Calculated properties

## CuGa2Te4 (P-42m)
PET-MAD-S 1.6 (machine-learned potential) results
conventional cell volume (7 atoms): 206.7 Å³